## Ru2MoHf3 (space group P4/mmm, No. 123), (110) face, 6.8 Å thick layer
HSE results
average DOS within approximately ±0.2 eV of the Fermi level: 0.658 states/eV per atom

## WS2 on Mo0.25W0.75Te2
HSE06 with r²SCAN's spin-orbit shift results
calculated band gap of the bottom layer: 1.223 eV
calculated band gap of the top layer: 2.044 eV

## Na6OTe2 (space group P-3m1)
r²SCAN results
E_f: -1.18 eV/atom

## Al3CuNi2Zr3 (space group P-62m, No. 189)
r²SCAN results
V_zz(Al): -1.07 ×10²¹ V/m²
η of the EFG at Al: 0.83
abs(C_Q) for Al: 3.79 MHz
highest Al NQR frequency: 1.03 MHz

## Pt3Ta (space group Pmmn, No. 59)
r²SCAN results
phonon energy at 50% accumulation of the 77 K electrical resistivity: 12 meV

## Hg3CdSe4 (space group Pmn21), (010) surface, ending in Hg2Se2 over HgCdSe2
r²SCAN+rVV10 results
surface energy: 0.27 J/m2

## MgRbSb (space group P4/nmm, No. 129)
GGA-PBEsol results
remark: doubtful
ε_s: 12.5

## U2YRb3Te6 (space group C2/m, No. 12)
HSE results
calculated minimum vertical gap between the valence and conduction bands: 1.31 eV

## AgInBi2 (space group P4/mmm)
r²SCAN+rVV10 results
E_f: 0.12 eV/atom

## TcBaO3 (space group Pm-3m, No. 221)
GGA-PBEsol results
average volume per atom: 12.7 Å^3/atom

## GaAl(PO4)2 (space group C2)
r²SCAN results
phonon free energy at 50 K: 98 meV per atom
phonon free energy at 100 K: 96 meV per atom
phonon free energy at 200 K: 88 meV per atom
phonon free energy at 298 K: 74 meV per atom
phonon free energy at 600 K: 1 meV per atom
phonon free energy at 1000 K: -146 meV per atom

## AcLaNa2Te4 (space group P2/m, No. 10)
r²SCAN+rVV10 results
average QTAIM charge of Na: 0.86 e
average QTAIM charge of La: 1.76 e
average QTAIM charge of Ac: 1.90 e
average QTAIM charge of Te: -1.35 e